Simulation summary

CaCuP (I41md, #109) / r2SCAN / resistivity × MFP, worst axis 63.7 ×10⁻¹⁶ Ω m²